DFT results

HfP2O6F2 in P-3m1 by r2SCAN+D3(BJ) -> volume of the unit cell (Z = 1) 149.0 Å³, volume per atom 13.55 Å³
BaCuS$_2$ in Cmce by DFT (r2SCAN) -> volume of the conventional unit cell (32 atoms) 697.3 Å³
Rb$_4$BeAsP in R3m by DFT (r2SCAN) -> unit cell volume (hexagonal axes) 785.9 Å³, number of atoms in the cell 21
ordered Mg$_{0.5}$Zn$_{0.5}$Se in R3m by LAK -> cell volume (hexagonal axes) 301.6 Å³, number of atoms in the cell 12
PaScCa$_{2}$S$_{6}$ in P2$_{1}$/c by DFT (r2SCAN) -> conventional cell volume (Z = 2) 466.4 Å³
La$_4$CuPdSn$_8$ in Cm by DFT (r2SCAN) -> conventional cell volume 760.6 Å³, number of atoms in the cell 28, volume per atom 27.17 Å³
half-Heusler LiCaAs in F$\bar{4}$3m by r2SCAN+rVV10 -> cell volume 291.1 Å³, number of atoms in the cell 12
rock-salt EuSe in Fm-3m by vdW-DF3-opt2 -> unit-cell volume (Z = 4) 219.2 Å³
CaCu$_2$Al in R$\bar{3}$m by DFT (r2SCAN) -> conventional cell volume (hexagonal axes) 231.3 Å³, number of atoms in the cell 12, volume per atom 19.27 Å³
TlAs4O6(N3) in P6/mmm by r2SCAN+rVV10 -> volume of the conventional unit cell (Z = 1) 225.3 Å³
IrAsTe in Pmn2$_1$ by rev-vdW-DF2 -> volume of the unit cell 128.3 Å³, number of atoms in the cell 6
RaPd$_2$Sn in Pmmn by DFT (r2SCAN) -> unit cell volume (Z = 2) 216.7 Å³
Ta$_4$GaTe$_3$SeS$_4$ in R3m by hybrid DFT (HSE06) -> unit-cell volume (hexagonal axes, 39 atoms) 924.8 Å³, volume per atom 23.71 Å³
In$_5$SbP$_2$S$_3$ in Pmm2 by PET-OMat-S (machine-learned potential) -> unit cell volume 324.7 Å³, number of formula units Z 1, volume per atom 29.52 Å³
Mo2S2SeTe in Cm by rev-vdW-DF2 -> conventional cell volume 495.5 Å³, number of formula units Z 4, volume per atom 20.65 Å³
BaSrLaTaO$_6$ in Cm by hybrid DFT (HSE06) -> unit cell volume (Z = 2) 312.1 Å³